Crystal	Symmetry	Functional	Result
C₂₂H₃₂N₄O₄	P-1, No. 2	r2SCAN+rVV10	stiffness matrix element C44 7.9 GPa; stiffness matrix element C55 4.2 GPa; stiffness matrix element C66 5.3 GPa; stiffness matrix element C14 -0.7 GPa; stiffness matrix element C15 -0.4 GPa; stiffness matrix element C16 -3.7 GPa
C₅H₅AgN₂O₂	P2₁/c, No. 14	r2SCAN+rVV10	stiffness matrix element C46 -1.4 GPa
Hf₃Pt₁₂Zn	P4/mmm, No. 123	r²SCAN	stiffness matrix element C11 343 GPa; stiffness matrix element C12 191 GPa; stiffness matrix element C13 198 GPa; stiffness matrix element C33 341 GPa; stiffness matrix element C44 127 GPa; stiffness matrix element C66 124 GPa
V₁₂MnGe₃	Pmmm, No. 47	r²SCAN	stiffness matrix element C11 318 GPa; stiffness matrix element C12 110 GPa; stiffness matrix element C13 110 GPa; stiffness matrix element C22 337 GPa; stiffness matrix element C23 98.8 GPa; stiffness matrix element C33 323 GPa
Ti₂WGa	P4/mmm, No. 123	r²SCAN	stiffness matrix element C11 257 GPa; stiffness matrix element C12 129 GPa; stiffness matrix element C13 109 GPa; stiffness matrix element C33 233 GPa; stiffness matrix element C44 85.4 GPa; stiffness matrix element C66 91.1 GPa
SnP₂O₇	P2₁/c, No. 14	r²SCAN	stiffness matrix element C44 31.7 GPa; stiffness matrix element C55 35.2 GPa; stiffness matrix element C66 49.9 GPa; stiffness matrix element C15 8.2 GPa; stiffness matrix element C25 -3.4 GPa; stiffness matrix element C35 -2.0 GPa
SrFeRhGe₂	I-4m2, No. 119	r²SCAN	stiffness matrix element C11 152 GPa; stiffness matrix element C12 42.7 GPa; stiffness matrix element C13 54.1 GPa; stiffness matrix element C33 102 GPa; stiffness matrix element C44 61.3 GPa; stiffness matrix element C66 47.7 GPa
Zr2TiRh2In3	Amm2	r²SCAN	stiffness matrix element C44 53.9 GPa; stiffness matrix element C55 64.7 GPa; stiffness matrix element C66 63.4 GPa
ZrCoP	Pnma	r²SCAN	stiffness matrix element C44 139 GPa; stiffness matrix element C55 124 GPa; stiffness matrix element C66 148 GPa
Fe2NiAl	F-43m	r²SCAN	stiffness matrix element C11 257 GPa; stiffness matrix element C12 144 GPa; stiffness matrix element C44 146 GPa
Y₄Mg₃Ni₂	P2/m, No. 10	r²SCAN	stiffness matrix element C44 36.4 GPa; stiffness matrix element C55 33.3 GPa; stiffness matrix element C66 24.8 GPa; stiffness matrix element C15 1.9 GPa; stiffness matrix element C25 5.6 GPa; stiffness matrix element C35 0.1 GPa
SrNiGe₂	Cmcm, No. 63	r²SCAN	stiffness matrix element C44 56.6 GPa; stiffness matrix element C55 38.4 GPa; stiffness matrix element C66 48.5 GPa
VOSe	P3m1, No. 156	r2SCAN+rVV10	stiffness matrix element C11 181 GPa; stiffness matrix element C12 85.0 GPa; stiffness matrix element C13 16.0 GPa; stiffness matrix element C33 42.8 GPa; stiffness matrix element C44 4.9 GPa; stiffness matrix element C14 0.7 GPa
Y₅AuTe₄	I4/m, No. 87	r2SCAN+rVV10	stiffness matrix element C16 16.0 GPa
In2Te3	Cc	r2SCAN+rVV10 and r2SCAN	stiffness matrix element C11 39.9 GPa; stiffness matrix element C12 16.4 GPa; stiffness matrix element C13 9.7 GPa; stiffness matrix element C22 42.6 GPa; stiffness matrix element C23 11.7 GPa; stiffness matrix element C33 62.0 GPa
C₁₀H₈AgN₃O₂	P2/c, No. 13	r2SCAN+rVV10	stiffness matrix element C46 -2.9 GPa
MgTi₄Se₈	C2/m, No. 12	r²SCAN	stiffness matrix element C44 21.0 GPa; stiffness matrix element C55 19.0 GPa; stiffness matrix element C66 44.1 GPa; stiffness matrix element C15 1.5 GPa; stiffness matrix element C25 -3.9 GPa; stiffness matrix element C35 0.4 GPa
Na2MoO4	Fddd	r²SCAN	stiffness matrix element C44 2.7 GPa; stiffness matrix element C55 19.1 GPa; stiffness matrix element C66 17.9 GPa
ZrPdGe	Pnma, No. 62	r²SCAN	stiffness matrix element C44 85.7 GPa; stiffness matrix element C55 82.3 GPa; stiffness matrix element C66 106 GPa
Y₂CrAgC	P4/mmm, No. 123	r²SCAN	stiffness matrix element C11 193 GPa; stiffness matrix element C12 27.8 GPa; stiffness matrix element C13 40.9 GPa; stiffness matrix element C33 257 GPa; stiffness matrix element C44 46.2 GPa; stiffness matrix element C66 44.4 GPa
La₃Pd₃Pt	Imm2, No. 44	r²SCAN	stiffness matrix element C11 110 GPa; stiffness matrix element C12 65.9 GPa; stiffness matrix element C13 59.6 GPa; stiffness matrix element C22 111 GPa; stiffness matrix element C23 73.5 GPa; stiffness matrix element C33 102 GPa
AgBiSn₂Se₄	P2/m, No. 10	r2SCAN+rVV10	stiffness matrix element C44 35.4 GPa; stiffness matrix element C55 34.2 GPa; stiffness matrix element C66 26.6 GPa; stiffness matrix element C15 -17.9 GPa; stiffness matrix element C25 13.4 GPa; stiffness matrix element C35 -5.1 GPa
Y₄Ga₃Al	Pmm2, No. 25	r²SCAN	stiffness matrix element C44 44.3 GPa; stiffness matrix element C55 45.6 GPa; stiffness matrix element C66 73.6 GPa
Ca₂Zn₃InGa₄	P-4m2, No. 115	r²SCAN	stiffness matrix element C11 112 GPa; stiffness matrix element C12 25.9 GPa; stiffness matrix element C13 43.7 GPa; stiffness matrix element C33 123 GPa; stiffness matrix element C44 39.3 GPa; stiffness matrix element C66 34.4 GPa
Mg₄NiCu	P6₂22, No. 180	r²SCAN	stiffness matrix element C11 123 GPa; stiffness matrix element C12 40.6 GPa; stiffness matrix element C13 33.5 GPa; stiffness matrix element C33 135 GPa; stiffness matrix element C44 21.3 GPa
SrZn5	Pnma	r²SCAN	stiffness matrix element C11 107 GPa; stiffness matrix element C12 47.6 GPa; stiffness matrix element C13 39.5 GPa; stiffness matrix element C22 108 GPa; stiffness matrix element C23 38.4 GPa; stiffness matrix element C33 101 GPa
ZrPd₇Sb₂	I4/mmm, No. 139	r²SCAN	stiffness matrix element C11 177 GPa; stiffness matrix element C12 131 GPa; stiffness matrix element C13 125 GPa; stiffness matrix element C33 196 GPa; stiffness matrix element C44 71.4 GPa; stiffness matrix element C66 54.3 GPa
C24H24I2S2Si2	P-1	r2SCAN+rVV10	stiffness matrix element C45 0.9 GPa; stiffness matrix element C46 1.2 GPa; stiffness matrix element C56 0.2 GPa
AgMg2WO6	P21/c	r²SCAN	stiffness matrix element C11 250 GPa; stiffness matrix element C12 115 GPa; stiffness matrix element C13 83.0 GPa; stiffness matrix element C22 299 GPa; stiffness matrix element C23 90.1 GPa; stiffness matrix element C33 163 GPa
Ba₅Ir₂O₁₀	C222₁, No. 20	PBEsol+U	stiffness matrix element C11 115 GPa; stiffness matrix element C12 58.6 GPa; stiffness matrix element C13 72.7 GPa; stiffness matrix element C22 98.8 GPa; stiffness matrix element C23 58.4 GPa; stiffness matrix element C33 210 GPa
HfTa3Ni2	Fmm2	r²SCAN	stiffness matrix element C44 53.7 GPa; stiffness matrix element C55 68.4 GPa; stiffness matrix element C66 68.1 GPa
La6AsTe5	C2/m	r2SCAN+rVV10	stiffness matrix element C46 25.0 GPa